Simulation summary

formula & symmetry & system & method & remark & surface energy γ [J/m^2] \\
\hline
Y6Mg5Zn & Cmmm & (100) surface, ending in Y6Mg5Zn over Y6Mg5Zn & DFT (r2SCAN) & - & 1.0 \\
Zr₂CoGe & P2₁/m, #11 & (001) face, 13.7 Å thin film & DFT (PBEsol) & - & 1.9 \\
Sn4Te5 & P-3m1 & (01-11) surface, ending in half a plane of Te over Te and Sn & r²SCAN+rVV10 & - & 0.4 \\
W₂AlB₂ & Cmmm, #65 & (010) face & DFT (PBEsol) & - & 2.5 \\
Pb4SnS4Se & Cm & (010) surface, 4.2 Å film & DFT (r2SCAN) & - & 0.2 \\
(C₂H₆)(CH₄)(HCl)₂(PClF₂) & P1, #1 & (111) face & r²SCAN+rVV10 & perhaps lowered by a distortion & 0.1 \\
MgTe & P6₃/mmc, #194 & (101̄0) face & r²SCAN+rVV10 & - & 0.6 \\
Zn₃Se₂S & Cc, #9 & (331̄) face & r²SCAN+rVV10 & - & 0.6 \\
Mg₉Hg₈Br₁₈ & P3̄m1, #164 & (101̄2) face & DFT (r2SCAN) & - & 0.1 \\
LiSbTe₂ & R3̄m, #166 & (011̄5) face & r²SCAN+rVV10 & - & 0.4 \\
hexagonal ZrO & P6̄2m, #189 & (112̄0) face & DFT (r2SCAN) & - & 1.8 \\
HfTa₅C₄ & C2/m, #12 & (001) face, outermost layer half a plane of Ta, subsurface Ta and C & DFT (r2SCAN) & - & 3.1 \\
MgZrRhZn & F4̄3m, #216 & (110) face, 9.1 Å thin film & DFT (PBEsol) & - & 1.6 \\
YZrBi & I4/mmm, #139 & (100) face, 6.4 Å thin film & DFT (r2SCAN) & - & 1.3 \\
Sc₂Zr₂O₇ & Fd3̄m, #227 & (331) face & DFT (r2SCAN) & perhaps lowered by a distortion & 0.6 \\
ordered In₀.₅Ga₀.₅P₀.₂₅Sb₀.₇₅ & P3m1, #156 & (112̄0) face, 6.5 Å thin film & DFT (r2SCAN) & - & 0.5 \\
Y₂Zn₂Te & P6̄m2, #187 & (0001) face & r²SCAN+rVV10 & - & 1.0 \\
Sc₃IrC₄ & Immm, #71 & (100) face, outermost layer Sc₃IrC₄, subsurface Sc₃IrC₄ & DFT (r2SCAN) & - & 2.3 \\
Pr₂Ti₂O₅S₂ & I4/mmm, #139 & (107) face, outermost layer S, subsurface PrO, Ti, S, O, O, O, PrO and Ti & DFT (r2SCAN) & - & 0.9 \\
B2 FeCo & - & (211) face & DFT (r2SCAN) & - & 2.9 \\
Rh₆CuIn₅ & Cmmm, #65 & (112) face & DFT (r2SCAN) & - & 1.7 \\
CaLaPd6B & F-43m & (110) surface & DFT (r2SCAN) & - & 1.4 \\
ScMgAl₂ & P4/mmm, #123 & (211) face & DFT (r2SCAN) & - & 1.4 \\
Ba3Ga2Ge2 & Immm & (010) surface, 7.5 Å film & HSEsol & doubtful: it includes the strain energy of another functional's geometry & 0.9 \\
Na₄CuTeO₆ & C2/c, #15 & (101) face & DFT (r2SCAN) & - & 0.8 \\
chalcopyrite ZnSnN₂ & I4̄2d, #122 & (110) face & DFT (PBEsol) & - & 1.6 \\
Zr₆Pd₇Al₁₆ & Fm3̄m, #225 & (110) face & DFT (r2SCAN) & - & 1.7 \\
Ba₂O & P4/nmm, #129 & (001) face, outermost layer Ba, subsurface O & r²SCAN+rVV10 & - & 0.2 \\
SrNi₂Ge & P6₃/mmc, #194 & (101̄0) face, outermost layer half a plane of Ge, subsurface SrNi₂ & DFT (r2SCAN) & - & 1.4 \\
Ca₃₂Ti₇MoN₃₂ & P1, #1 & (111) face & DFT (PBEsol) & - & 1.1 \\
Y₂Ir₃Al & R3̄m, #166 & (011̄2) face, outermost layer half a plane of IrAl, subsurface Y & DFT (r2SCAN) & - & 1.8 \\
ScSbO₃ & R3m, #160 & (011̄2) face & r²SCAN+rVV10 & - & 1.2 \\